DFT results

LiScO2 (I41/amd), N on O's site | r2SCAN with HSE06 band edges | photoluminescence linewidth at 300 K for recombination of a conduction-band electron with the defect in charge state 0: 0.75 eV
Rh2O3(II)-type diindium trioxide, vanadium-for-indium substitution | r2SCAN with HSE06 band edges (remark: further charges may be stable) | emission FWHM at 300 K for hole capture in charge state +1: 0.54 eV
orthorhombic Ba2 Ga1 Te5 Y1 (Cmc21, no. 36), point defect Si_Ga | r2SCAN+rVV10 with HSE06 band edges (remark: further charges may be stable) | emission FWHM at 300 K for hole capture in charge state 0: 0.26 eV
Mg2Si2As3P (C2), Ni on Mg's site | r2SCAN with HSE06 band edges | emission FWHM at 300 K for hole capture in charge state -1: 0.22 eV
LiAsSe2 (Cc), As vacancy | r2SCAN with HSE06 band edges | emission FWHM at 300 K for hole capture in charge state 0: 0.32 eV